Calculated properties

AgLaBaTe₂Se (Cmcm, No. 63); HSE06 + spin-orbit coupling; intrinsic Seebeck coefficient along the a axis at 900 K -123 μV/K; b-axis Seebeck coefficient αb (undoped, T = 900 K) 124 μV/K; Seebeck coefficient Sc of the undoped material at 900 K -424 μV/K
TaSr₃LiO₆ (R3̄c, No. 167), positive charge carriers (holes); HSE06 + spin-orbit coupling; S (600 K, doping 1e+18 cm⁻³) 799 μV/K; S (600 K, doping 1e+19 cm⁻³) 601 μV/K; S (600 K, doping 1e+20 cm⁻³) 403 μV/K; S (600 K, doping 1e+21 cm⁻³) 209 μV/K
AgYTe₂ (P4̄2₁m, No. 113); r2SCAN; fixed-lattice dE_VBM/dT at room temperature 0.14 meV/K; ZPR_v at fixed lattice constants 20 meV; VBM renormalization at room temperature without thermal expansion 56 meV
CoW₂B₂ (P4/mbm, No. 127); PBEsol; volumetric mass density 14.61 g/cm3; nearest-neighbor distance averaged over all atoms 2.103 angstrom; a-axis length 5.632 angstrom; lattice parameter c 3.212 angstrom; mean distance d_avg of the 4 nearest atoms from the Co site 2.264 angstrom
In₂B₃N₅ (Cm, No. 8), neutral nitrogen vacancy (VN) (site 4 of 5), 30-atom cell, from the pure elements; OFR2 (remark: doubtful: it includes the strain energy of another functional's geometry); formation energy 1.0 eV
C11H15NO7S2V (P-1); r2SCAN+rVV10 shifted to the HSE06 gap; refractive index in the long-wavelength limit 1.71; high-frequency dielectric constant 2.93; n(589 nm) 1.74; optical anisotropy Δn in the long-wavelength limit 0.191; birefringence at 589 nm 0.208; Abbe number Vd 34
Mg₄Y₃ (P6₃/m, No. 176); r2SCAN; occupation n_4d per Y atom 2.5; centre of gravity of the occupied Y 4d states with respect to the Fermi energy -1.02 eV
Cs2AlHF4 (P4/mmm); r2SCAN (remark: doubtful); directionally averaged hole effective mass (harmonic mean) 4.461 m_e
Sc₂O₃ (scandium oxide), oxygen vacancy migration, bixbyite, +2 charge state; r2SCAN (remark: not checked against measurements); energy barrier of the shortest elementary jump (2.73 Å) 0.94 eV
IrNbP (P6̄2m, No. 189); PET-MAD-S 1.6 (machine-learned potential); Voigt–Reuss–Hill shear modulus 102.9 GPa; modulus of elasticity (Hill average) 270.9 GPa; c11 450.5 GPa; c12 197.2 GPa; c13 168.9 GPa; c33 299.3 GPa
KBN₂H₆ (P2₁, No. 4); HSE06; calculated minimum direct band gap 5.99 eV; calculated electronic band gap Eg with SOC included 5.99 eV
Rb2NiS2 (Immm); MACE-MPA-0+D3(BJ) (machine-learned potential); Voigt–Reuss–Hill shear modulus 13.57 GPa; modulus of elasticity (Hill average) 36.42 GPa; isotropic Poisson ratio (VRH) 0.342
C₁₃H₁₂HgN₈ (P1̄, No. 2); r2SCAN+rVV10; volume 10 Å^3/atom
YGeSi (Cmcm, No. 63); r2SCAN; K0 82 GPa
monoclinic hafnium oxide (P2₁/c, No. 14), pair made of a carbon atom occupying an oxygen lattice site and an indium atom occupying a hafnium lattice site (CO–InHf); HSE06 (remark: the host may rearrange around C_O–In_Hf(+2)); association energy (Fermi energy at mid-gap, energy released on pairing) 1.22 eV
Zn₈Au₃Ag (Fmmm, No. 69); r2SCAN; resistivity–mean free path product along the worst axis 11.8 ×10⁻¹⁶ Ω m²